DFT results

Q: What does HSEsol give for ordered Ga₀.₅Al₀.₅BP₂ (Amm2) (cell parameters taken from GaAlB₂As₄)?
A: The calculated band-gap energy is 1.69 eV.